{"formula": "Sr5Ge3", "sg": "I4/mcm", "xc": "DFT-r2SCAN", "wavenumber shift per unit pressure of the highest-lying mode [cm-1/GPa]": 8.0, "Grüneisen constant of the highest-frequency vibration": 1.29, "minimum mode Grüneisen parameter for frequencies at or above 50 cm-1": 0.1, "bulk modulus (K) [GPa]": 32}
{"formula": "BABF", "sg": "P-62c", "xc": "DFT-r2SCAN", "wavenumber shift per unit pressure of the highest-lying mode [cm-1/GPa]": 5.0, "Grüneisen constant of the highest-frequency vibration": 0.29, "minimum mode Grüneisen parameter for frequencies at or above 50 cm-1": -0.19, "bulk modulus (K) [GPa]": 75}
{"formula": "CuRh2O4", "sg": "I41/amd", "xc": "DFT-r2SCAN", "wavenumber shift per unit pressure of the highest-lying mode [cm-1/GPa]": 5.5, "Grüneisen constant of the highest-frequency vibration": 1.57, "minimum mode Grüneisen parameter for frequencies at or above 50 cm-1": -0.12, "bulk modulus (K) [GPa]": 163}
{"formula": "AgBC4N4", "sg": "P-43m", "xc": "DFT-r2SCAN", "wavenumber shift per unit pressure of the highest-lying mode [cm-1/GPa]": 11.9, "Grüneisen constant of the highest-frequency vibration": 0.19, "minimum mode Grüneisen parameter for frequencies at or above 50 cm-1": -1.15, "bulk modulus (K) [GPa]": 37}
{"formula": "Cs2CoSiO4", "sg": "Cmc21", "xc": "r²SCAN+U", "wavenumber shift per unit pressure of the highest-lying mode [cm-1/GPa]": 5.7, "Grüneisen constant of the highest-frequency vibration": 0.22, "minimum mode Grüneisen parameter for frequencies at or above 50 cm-1": 0.1, "bulk modulus (K) [GPa]": 38}
{"formula": "LaAuGe", "sg": "P63mc", "xc": "DFT-r2SCAN", "wavenumber shift per unit pressure of the highest-lying mode [cm-1/GPa]": 3.2, "Grüneisen constant of the highest-frequency vibration": 1.44, "minimum mode Grüneisen parameter for frequencies at or above 50 cm-1": 1.44, "bulk modulus (K) [GPa]": 82}
{"formula": "In3GaN4", "sg": "Cm", "xc": "DFT-r2SCAN", "wavenumber shift per unit pressure of the highest-lying mode [cm-1/GPa]": 5.3, "Grüneisen constant of the highest-frequency vibration": 1.28, "minimum mode Grüneisen parameter for frequencies at or above 50 cm-1": -1.0, "bulk modulus (K) [GPa]": 150}
{"formula": "Ca6ZrO8", "sg": "Fm-3m", "xc": "DFT-r2SCAN", "wavenumber shift per unit pressure of the highest-lying mode [cm-1/GPa]": 2.7, "Grüneisen constant of the highest-frequency vibration": 0.48, "minimum mode Grüneisen parameter for frequencies at or above 50 cm-1": 0.48, "bulk modulus (K) [GPa]": 108}